DFT results

With band alignment in G0W0 (on r2SCAN's bands), we obtain for the (010) surface of BO2Tl (space group No. 36) an IP (G0W0, most stable surface) of 6.42 eV and a surface G0W0 electron affinity of 1.77 eV.